DFT results

Task: estimate the r²SCAN result for ZnAl₂GeN₄ (space group I-42m).
Answer: V/N 10.9 Å^3/atom

Task: estimate the PBEsol+SOC result for KMn4As3 (space group P4/mmm).
Answer: electronic density of states near the Fermi level (within about 0.2 eV) 0.907 states/eV per atom, maximum local spin moment 3.484 μB and maximum absolute local orbital moment 0.029 μB